| Crystal | Symmetry | System | Theory | Remark | Result |
|---|---|---|---|---|---|
| monoclinic CrF$_6$Sr | #12 | (100) surface plane, F termination above 2 F, from the bulk band edges | HSE06 hybrid DFT | - | surface electron affinity χ 6.52 eV |
| ZrSeTe | P3m1 | - | DFT-LDA | doubtful: it includes the strain energy of another functional's geometry | energy per atom referenced to the P1 structure -8.09 meV/atom |
| monoclinic AuCaO$_6$Pt$_2$ | #12 | $\mathrm{F_{O}}$ defect (3-fold site), 1 in 18 | HSE03 | - | density of electronic states g(E) within roughly 0.4 eV on either side of the Fermi level 0.214 states/eV per atom |
| sulvanite Cu$_3$NbTe$_4$ | - | $\mathrm{Sb_{Te}}$ defect, in the growth that favours it most | r2SCAN+rVV10 with HSE06 band edges | - | ΔH$_f$ (E$_F$ = E$_{VBM}$ + E$_g$/2) 0.88 eV |
| Y2CoTiO6 | P21/c | - | r2SCAN+U and HSE06 | - | optical permittivity ε$_{opt}$ 4.63; ionic dielectric constant 19.0; real part of the refractive index 2.15; optical anisotropy Δn 0.059; R (below E$_g$) 0.133; electronic dipole polarizability 14.9 Å³ per formula unit |
| monoclinic P$_3$RhSi$_3$ | #4 | - | r2SCAN meta-GGA | - | effective electron mass in the b direction 0.30 m_0; m$_e$* (28° from a*) 0.91 m_0; electron effective mass along a direction 3° from [10$\bar{1}$] 1.8 m_0 |
| monoclinic Sb$_2$Te$_3$ (antimony telluride) | #12 | - | HSE06+SOC | - | intrinsic carrier concentration n$_i$ at room temperature 3.2e+15 cm⁻³; intrinsic carrier concentration n$_i$ at T = 600 K 5.8e+17 cm⁻³; intrinsic carrier concentration n$_i$ at T = 900 K 5.3e+18 cm⁻³ |
| monoclinic Co$_5$MnPt$_4$ | #5 | (001) surface plane | r2SCAN meta-GGA | - | surface energy σ 1.71 J/m^2 |
| thenardite-type silver sulfate | - | (010) surface plane, 2 O termination above Ag | r2SCAN meta-GGA | - | isotropic surface stress f (tensile positive) 1.4 N/m |
| RbCl2F7 | P-1 | - | r2SCAN meta-GGA | - | electron effective mass along a direction 19° from [1$\bar{1}$$\bar{1}$] 0.76 m_0; electron effective mass along a direction 7° from [01$\bar{1}$] 7.2 m_0; m$_e$* (20° from a*) 19 m_0 |
| alpha-alumina | - | $\mathrm{F_{O}}$-$\mathrm{V_{O}}$ pair | HSE06 hybrid DFT | - | complex binding energy for $\mathrm{F_{O}}^{+1}$ + $\mathrm{V_{O}}^{+2}$ -> ($\mathrm{F_{O}}$–$\mathrm{V_{O}}$)$^{+3}$ (> 0 is attractive) -0.62 eV; complex binding energy for $\mathrm{F_{O}}^{+1}$ + $\mathrm{V_{O}}^{+1}$ -> ($\mathrm{F_{O}}$–$\mathrm{V_{O}}$)$^{+2}$ (> 0 is attractive) -0.39 eV; complex binding energy for $\mathrm{F_{O}}^{+1}$ + $\mathrm{V_{O}}^{0}$ -> ($\mathrm{F_{O}}$–$\mathrm{V_{O}}$)$^{+1}$ (> 0 is attractive) 0.05 eV; complex binding energy for $\mathrm{F_{O}}^{+1}$ + $\mathrm{V_{O}}^{-1}$ -> ($\mathrm{F_{O}}$–$\mathrm{V_{O}}$)$^{0}$ (> 0 is attractive) 1.27 eV; complex binding energy for $\mathrm{F_{O}}^{-1}$ + $\mathrm{V_{O}}^{0}$ -> ($\mathrm{F_{O}}$–$\mathrm{V_{O}}$)$^{-1}$ (> 0 is attractive) 1.33 eV |
| MgPd5P | P4/mmm | - | r2SCAN meta-GGA | - | orientation-averaged linear CTE (100 K) 7.5 10⁻⁶/K; orientation-averaged linear CTE (200 K) 10.6 10⁻⁶/K; orientation-averaged linear CTE (300 K) 11.5 10⁻⁶/K; orientation-averaged linear CTE (400 K) 11.9 10⁻⁶/K; orientation-averaged linear CTE (500 K) 12.1 10⁻⁶/K; orientation-averaged linear CTE (700 K) 12.2 10⁻⁶/K |
| CaFeAmO4 | Cmc21 | - | r2SCAN+U shifted to the HSE06 gap | - | RI (long-wavelength limit) 2.13; optical permittivity ε$_{opt}$ 4.52; index of refraction at 589 nm 2.23; long-wavelength Δn 0.080; optical anisotropy Δn (589 nm) 0.117; Abbe coefficient 9.6 |
| CrF2 | P21/c | - | DFT-LDA | - | computed E$_g$^dir 1.05 eV |
| tetragonal Bi$_2$NbTi$_5$ | #115 | - | r2SCAN meta-GGA | - | heat of formation -0.16 eV/atom |
| Rb2HfI2Cl4 | I4/mmm | - | r2SCAN+rVV10 shifted to the HSE06 gap | - | ordinary-ray index of refraction at a wavelength of 589 nm 1.88; refractive index along the c axis at 589 nm 1.98 |
| K2Pu3S6 | C2/m | - | r2SCAN+rVV10 | - | magnetic moment per atom 1.27 μB/atom |
| hexagonal PdSrZn | #187 | - | HSE06 hybrid DFT | without LO-TO splitting | top zone-centre optical mode 178 cm⁻¹ |
| tetragonal AuCd$_8$Te$_{32}$Zn$_{23}$ | #111 | - | r2SCAN+rVV10 | - | K$_0$ 50 GPa |
| monoclinic Ni$_3$PdSi$_4$ | #11 | at 600 K | r2SCAN meta-GGA | - | median free path ℓ of the phonons that carry heat 19 nm; median group velocity v$_g$ of the heat carriers 3.6 km s⁻¹; median lifetime of heat-carrying phonons 4.8 ps |
| TiP-type HfAs | P63/mmc | - | r2SCAN meta-GGA | - | (1/ρ)(dρ/dT) at room temperature 0.35 % per K; specific electrical resistance at 77 K 6.6 uOhm cm; ρ$_{wire}$ (8 nm, 300 K, best of three axes) 55 uOhm cm; current-weighted average electron MFP ⟨ℓ⟩ at room temperature 7.8 nm; Drude relaxation time at room temperature 14 fs; electronic contribution to the thermal conductivity at room temperature (Wiedemann–Franz law) 20 W/m-K |
| monoclinic Co$_2$Ni$_3$Se$_8$ | #12 | - | r2SCAN meta-GGA | - | heat of formation -0.33 eV/atom |
| SrNiGe2 | Cmcm | - | r2SCAN meta-GGA | - | energy of the highest-frequency phonon mode 30 meV |
| monoclinic DyK$_2$PmSe$_4$ | #10 | - | r2SCAN+rVV10 | - | nearest-neighbour Dy–Se distance 2.88 Å; nearest-neighbour Pm–Se distance 2.94 Å; nearest-neighbour K–Se distance 3.25 Å |